{"formula": "Ir2Ni4Sr3", "sg": "C2/m", "case": "193Ir Mössbauer spectrum", "xc": "DFT-r2SCAN", "isomeric shift of iridium referred to Ir metal [mm/s]": 1.74}
{"formula": "Cu3Ir2Hf4", "sg": "P-3m1", "case": "193Ir Mössbauer spectrum", "xc": "DFT-r2SCAN", "isomeric shift of iridium referred to Ir metal [mm/s]": 2.52}
{"formula": "La4IrPS2", "sg": "P2/m", "case": "193Ir Mössbauer spectrum", "xc": "r2SCAN+rVV10", "isomeric shift of iridium referred to Ir metal [mm/s]": 3.81}
{"formula": "IrZnCl6", "sg": "C2", "case": "193Ir Mössbauer spectrum", "xc": "r2SCAN+rVV10", "isomeric shift of iridium referred to Ir metal [mm/s]": -1.12}